Within DFT (r2SCAN), SrLaPd2 (Amm2) is found to have an absorption cross section per particle volume (C_abs/V) for a small sphere immersed in water, 400 to 700 nm of 19 μm²/μm³ and an absorption cross section per particle volume (C_abs/V) for a small sphere immersed in water, 700 to 1350 nm of 7.9 μm²/μm³.
YHf4N6 (Cmcm) was studied in DFT (r2SCAN), where its absorption cross section per particle volume (C_abs/V) for a small sphere immersed in water, 400 to 700 nm equals 2.9 μm²/μm³ and its absorption cross section per particle volume (C_abs/V) for a small sphere immersed in water, 700 to 1350 nm equals 18 μm²/μm³.
YNb2Ir2 (I4/mmm) was studied in DFT (r2SCAN), where its absorption cross section per particle volume (C_abs/V) for a small sphere immersed in water, 400 to 700 nm equals 12 μm²/μm³ and its absorption cross section per particle volume (C_abs/V) for a small sphere immersed in water, 700 to 1350 nm equals 6.7 μm²/μm³.
Within DFT (r2SCAN), the Ti-Ru-Ag compound Ti4RuAg (No. 123) is found to have an absorption cross section per particle volume (C_abs/V) for a small sphere immersed in water, 400 to 700 nm of 11 μm²/μm³ and an absorption cross section per particle volume (C_abs/V) for a small sphere immersed in water, 700 to 1350 nm of 3.7 μm²/μm³.
the lanthanum magnesium palladium silicide LaMgPdSi2 (No. 119) was studied in DFT (r2SCAN), where its absorption cross section per particle volume (C_abs/V) for a small sphere immersed in water, 400 to 700 nm equals 14 μm²/μm³ and its absorption cross section per particle volume (C_abs/V) for a small sphere immersed in water, 700 to 1350 nm equals 6.4 μm²/μm³.
the calcium silver silicide Ca2Ag2Si (No. 71) was studied in DFT (r2SCAN), where its absorption cross section per particle volume (C_abs/V) for a small sphere immersed in water, 400 to 700 nm equals 22 μm²/μm³ and its absorption cross section per particle volume (C_abs/V) for a small sphere immersed in water, 700 to 1350 nm equals 4.1 μm²/μm³.
Within DFT (r2SCAN), RhPd5In6 (Cmmm) is found to have an absorption cross section per particle volume (C_abs/V) for a small sphere immersed in water, 400 to 700 nm of 28 μm²/μm³ and an absorption cross section per particle volume (C_abs/V) for a small sphere immersed in water, 700 to 1350 nm of 5.0 μm²/μm³.
Within DFT (r2SCAN), the yttrium ruthenium germanide Y2RuGe (No. 38) is found to have an absorption cross section per particle volume (C_abs/V) for a small sphere immersed in water, 400 to 700 nm of 16 μm²/μm³ and an absorption cross section per particle volume (C_abs/V) for a small sphere immersed in water, 700 to 1350 nm of 4.6 μm²/μm³.
NbPd14Sb (P4/mmm) was studied in DFT (r2SCAN), where its absorption cross section per particle volume (C_abs/V) for a small sphere immersed in water, 400 to 700 nm equals 13 μm²/μm³ and its absorption cross section per particle volume (C_abs/V) for a small sphere immersed in water, 700 to 1350 nm equals 3.3 μm²/μm³.
Within DFT (r2SCAN), the palladium aluminum telluride Pd6AlTe (No. 123) is found to have an absorption cross section per particle volume (C_abs/V) for a small sphere immersed in water, 400 to 700 nm of 13 μm²/μm³ and an absorption cross section per particle volume (C_abs/V) for a small sphere immersed in water, 700 to 1350 nm of 3.5 μm²/μm³.
Within DFT (r2SCAN), the Hf-Ag-In compound Hf2AgIn3 (No. 123) is found to have an absorption cross section per particle volume (C_abs/V) for a small sphere immersed in water, 400 to 700 nm of 11 μm²/μm³ and an absorption cross section per particle volume (C_abs/V) for a small sphere immersed in water, 700 to 1350 nm of 5.1 μm²/μm³.
Within r2SCAN+U, the strontium tantalum vanadium oxide Sr4Ta3VO12 (No. 229) is found to have an absorption cross section per particle volume (C_abs/V) for a small sphere immersed in water, 400 to 700 nm of 19 μm²/μm³ and an absorption cross section per particle volume (C_abs/V) for a small sphere immersed in water, 700 to 1350 nm of 6.6 μm²/μm³.
the gold antimonide Au8Sb (No. 139) was studied in DFT (r2SCAN), where its absorption cross section per particle volume (C_abs/V) for a small sphere immersed in water, 400 to 700 nm equals 22 μm²/μm³ and its absorption cross section per particle volume (C_abs/V) for a small sphere immersed in water, 700 to 1350 nm equals 2.5 μm²/μm³.
Within DFT (r2SCAN), Zr6C4P (No. 63) is found to have an absorption cross section per particle volume (C_abs/V) for a small sphere immersed in water, 400 to 700 nm of 14 μm²/μm³ and an absorption cross section per particle volume (C_abs/V) for a small sphere immersed in water, 700 to 1350 nm of 6.3 μm²/μm³.
Within DFT (r2SCAN), CaCu4Al8 (I4/mmm) is found to have an absorption cross section per particle volume (C_abs/V) for a small sphere immersed in water, 400 to 700 nm of 7.8 μm²/μm³ and an absorption cross section per particle volume (C_abs/V) for a small sphere immersed in water, 700 to 1350 nm of 3.3 μm²/μm³.
Within DFT (r2SCAN), the Pd-In-Ga compound PdInGa (No. 62) is found to have an absorption cross section per particle volume (C_abs/V) for a small sphere immersed in water, 400 to 700 nm of 14 μm²/μm³ and an absorption cross section per particle volume (C_abs/V) for a small sphere immersed in water, 700 to 1350 nm of 3.5 μm²/μm³.
Within DFT (r2SCAN), the titanium tantalum molybdenum boride Ti3Ta2MoB4 (No. 38) is found to have an absorption cross section per particle volume (C_abs/V) for a small sphere immersed in water, 400 to 700 nm of 12 μm²/μm³ and an absorption cross section per particle volume (C_abs/V) for a small sphere immersed in water, 700 to 1350 nm of 5.4 μm²/μm³.
Within DFT (r2SCAN), Ti4AlN2S (No. 187) is found to have an absorption cross section per particle volume (C_abs/V) for a small sphere immersed in water, 400 to 700 nm of 16 μm²/μm³ and an absorption cross section per particle volume (C_abs/V) for a small sphere immersed in water, 700 to 1350 nm of 5.4 μm²/μm³.
Within DFT (r2SCAN), the Ca-Cu compound Ca4Cu (No. 12) is found to have an absorption cross section per particle volume (C_abs/V) for a small sphere immersed in water, 400 to 700 nm of 73 μm²/μm³ and an absorption cross section per particle volume (C_abs/V) for a small sphere immersed in water, 700 to 1350 nm of 4.6 μm²/μm³.
Sc4AsTeSe2 (No. 10) was studied in DFT (r2SCAN), where its absorption cross section per particle volume (C_abs/V) for a small sphere immersed in water, 400 to 700 nm equals 16 μm²/μm³ and its absorption cross section per particle volume (C_abs/V) for a small sphere immersed in water, 700 to 1350 nm equals 16 μm²/μm³.
TiP (P63/mmc) was studied in DFT (r2SCAN), where its absorption cross section per particle volume (C_abs/V) for a small sphere immersed in water, 400 to 700 nm equals 15 μm²/μm³ and its absorption cross section per particle volume (C_abs/V) for a small sphere immersed in water, 700 to 1350 nm equals 4.7 μm²/μm³.
the Cu-Ag-Au-Al compound CuAgAuAl (No. 216) was studied in DFT (r2SCAN), where its absorption cross section per particle volume (C_abs/V) for a small sphere immersed in water, 400 to 700 nm equals 28 μm²/μm³ and its absorption cross section per particle volume (C_abs/V) for a small sphere immersed in water, 700 to 1350 nm equals 0.68 μm²/μm³.
Within DFT (r2SCAN), the Mg-In-Sn compound Mg8In5Sn (No. 82) is found to have an absorption cross section per particle volume (C_abs/V) for a small sphere immersed in water, 400 to 700 nm of 7.2 μm²/μm³ and an absorption cross section per particle volume (C_abs/V) for a small sphere immersed in water, 700 to 1350 nm of 1.8 μm²/μm³.
TiBe2 (Fd-3m) was studied in DFT (r2SCAN), where its absorption cross section per particle volume (C_abs/V) for a small sphere immersed in water, 400 to 700 nm equals 16 μm²/μm³ and its absorption cross section per particle volume (C_abs/V) for a small sphere immersed in water, 700 to 1350 nm equals 5.5 μm²/μm³.